Calculations on Sn2InI5 (I4/mcm, #140) with r2SCAN+rVV10 yield a unit cell volume of 1170 Å³ and a number of formula units Z of 4.
With SevenNet-0 (machine-learned potential), we obtain for PdLuP (Amm2, #38) a unit cell volume (6 atoms) of 109.7 Å³.
With r2SCAN+rVV10, we obtain for YLa2SrSe4 (P2/m, #10) a unit cell volume (Z = 1) of 218.2 Å³.
Calculations on Fe2NiRh9 (P4/mmm) with DFT-r2SCAN yield a unit cell volume (Z = 1) of 160.3 Å³.
With GAM, we obtain for Sn2CuBa (Cmcm, #63) a unit cell volume (Z = 4) of 469.8 Å³.
Calculations on K2Se5 (C2/m, #12) with MACE-MPA-0 (machine-learned potential) yield a unit cell volume of 430.7 Å³ and a number of atoms in the cell of 14.
With r2SCAN+rVV10, we obtain for SiH3F (P2_1/c, #14) a unit cell volume (20 atoms) of 247.8 Å³ and a volume per atom of 12.39 Å³.
Calculations on Al2GaPtCa (I4mm, #107) with MS2 yield a unit cell volume (Z = 2) of 192.6 Å³.